formula & symmetry & functional & result \\
\hline
tetragonal SrPtSnGe$_{2}$ & I4mm, no. 107 & r2SCAN & mean Sr Bader volume 19.4 Å3; mean Pt Bader volume 26.1 Å3; mean Sn Bader volume 25.9 Å3; mean Ge Bader volume 20.8 Å3 \\
tetragonal Ru$_{2}$HfIn & P4/mmm, no. 123 & r2SCAN & mean Ru Bader volume 19.0 Å3; mean Hf Bader volume 12.6 Å3; mean In Bader volume 15.3 Å3 \\
monoclinic MnSiF$_{6}$ & P2$_{1}$/c, no. 14 & r2SCAN+U & mean Mn Bader volume 10.1 Å3; mean Si Bader volume 2.3 Å3; mean F Bader volume 14.1 Å3 \\
MnAlCm3S7 & P63 & r2SCAN & mean Mn Bader volume 10.7 Å3; mean Al Bader volume 5.0 Å3; average Bader volume of Cm 19.3 Å3; mean S Bader volume 26.5 Å3 \\
monoclinic C$_{13}$H$_{16}$BNO$_{2}$ & C2/c, no. 15 & r2SCAN+rVV10 & mean C Bader volume 10.6 Å3; mean H Bader volume 6.9 Å3; mean B Bader volume 2.2 Å3; mean O Bader volume 15.1 Å3; mean N Bader volume 19.1 Å3 \\
tetragonal ZnV$_{2}$Te$_{4}$ & I4$_{1}$/amd, no. 141 & r2SCAN+rVV10 & mean Zn Bader volume 16.8 Å3; mean V Bader volume 12.2 Å3; mean Te Bader volume 35.6 Å3 \\
WCrP & Pnma & r2SCAN & mean W Bader volume 14.4 Å3; mean Cr Bader volume 9.4 Å3; mean P Bader volume 14.5 Å3 \\
Cu2InAlTe4 & I-4 & r2SCAN+rVV10 & mean Cu Bader volume 17.0 Å3; mean In Bader volume 24.1 Å3; mean Al Bader volume 8.8 Å3; mean Te Bader volume 40.0 Å3 \\
trigonal FrV(SO$_{4}$)$_{2}$ & P-3, no. 147 & r2SCAN+U & mean Fr Bader volume 40.9 Å3; mean V Bader volume 8.0 Å3; mean S Bader volume 3.5 Å3; mean O Bader volume 15.7 Å3 \\
CsRb3Cd2Pb2 & Pm & r2SCAN & mean Cs Bader volume 45.2 Å3; mean Rb Bader volume 35.5 Å3; mean Cd Bader volume 42.2 Å3; mean Pb Bader volume 59.5 Å3 \\
tetragonal BaCaAl & I4mm, no. 107 & r2SCAN & mean Ba Bader volume 37.5 Å3; mean Ca Bader volume 25.3 Å3; mean Al Bader volume 50.6 Å3 \\
orthorhombic Hg$_{2}$In$_{2}$ClF & Pmc2$_{1}$, no. 26 & r2SCAN+rVV10 & mean Hg Bader volume 29.1 Å3; mean In Bader volume 22.5 Å3; mean Cl Bader volume 25.6 Å3; mean F Bader volume 13.7 Å3 \\
tetragonal Co$_{2}$TiGa & P4/mmm, no. 123 & r2SCAN & mean Co Bader volume 13.6 Å3; mean Ti Bader volume 9.2 Å3; mean Ga Bader volume 12.7 Å3 \\
tetragonal Ca$_{3}$In$_{12}$Sn & P4/mmm, no. 123 & r2SCAN & mean Ca Bader volume 14.7 Å3; mean In Bader volume 28.7 Å3; mean Sn Bader volume 27.9 Å3 \\
cubic ScMgNi$_{2}$ & Fm-3m, no. 225 & r2SCAN & mean Sc Bader volume 10.6 Å3; mean Mg Bader volume 5.5 Å3; mean Ni Bader volume 21.3 Å3 \\
monoclinic La$_{2}$W$_{3}$Si$_{4}$ & P2$_{1}$/c, no. 14 & r2SCAN & mean La Bader volume 19.4 Å3; mean W Bader volume 18.2 Å3; mean Si Bader volume 17.3 Å3 \\